DFT results

Holes in Sn3S4 in R-3m was studied in r2SCAN + spin-orbit coupling (remark: The undoped crystal's own electrons and holes change the coefficient by 10 μV/K or more up to 10²¹ per cm³ at 300 K, up to 10²¹ at 600 K and up to 10²¹ at 900 K, and the second set's often at heavier doping and lower temperature too. Those values hang on the overlap, and on giving electrons and holes the same relaxation time. r2SCAN can close a real gap. HSE06 gives these bands no gap), where its Seebeck coefficient at 300 K (doping 1e+18 per cm³) equals 13 μV/K, its Seebeck coefficient at 300 K (doping 1e+19 per cm³) equals 13 μV/K, its Seebeck coefficient at 300 K (doping 1e+20 per cm³) equals 14 μV/K and its Seebeck coefficient at 300 K (doping 1e+21 per cm³) equals 10 μV/K.
amorphous Si25As32Te43 (at.%) was studied in r2SCAN+rVV10 (remark: a learned potential made the glass), where its harmonic heat capacity (100 K) equals 0.187 J/(g K), its harmonic heat capacity (150 K) equals 0.226 J/(g K), its harmonic heat capacity (200 K) equals 0.248 J/(g K), its harmonic heat capacity (250 K) equals 0.261 J/(g K), its harmonic heat capacity (300 K) equals 0.269 J/(g K) and its harmonic heat capacity (400 K) equals 0.278 J/(g K).